GeI₂ (P6₃mc, No. 186) by r2SCAN => refractive indices for light polarised (across c) 2.874, refractive indices for light polarised (along c) 2.292
Y2Ge9 (Pmmn) by r2SCAN => resistivity times mean free path along worst axis 69.6 ×10⁻¹⁶ Ω m²
NiCu₂Au₂ (C2/m, No. 12) by r2SCAN => unscreened plasma energy of free electrons 6.35 eV, least unscreened plasma energy over polarisations 6.27 eV, plasmonic quality −ε1/ε2 at 633 nm 0.56, sunlight absorbed by an opaque piece 33 %, daylight through a 10 nm film 26 %, width of hyperbolic range 0.00 eV
La4Ir2Sn3Ge2 (C2/m) by r2SCAN => resistivity times mean free path along worst axis 69.7 ×10⁻¹⁶ Ω m²
SnGe₃(010) surface (Imm2, No. 44), 20.5 Å film, hydrogen-capped by PBEsol => work function 4.33 eV
cubic AgBr(100)/cubic CsHgF₃(100) by r2SCAN+rVV10 with HSE06 band edges => valence offset (film less substrate) 0.90 eV, conduction offset (film less substrate) 0.51 eV
Hf₂Cu₇ (C2/m, No. 12) by r2SCAN => field gradient Vzz (Hf) 7.76 ×10²¹ V/m², field gradient's asymmetry (Hf) 0.99, quadrupole coupling size (Hf) 632 MHz, highest NQR line (Hf) 121 MHz
Sr2MgRh4P3 (P-4m2) by r2SCAN => electrons per atom (filled shells, Rh 4d) 8.6, band centre from the Fermi level (filled shells, Rh 4d) -2.81 eV, electrons per atom (filled shells, P 3p) 3.8, band centre from the Fermi level (filled shells, P 3p) -4.29 eV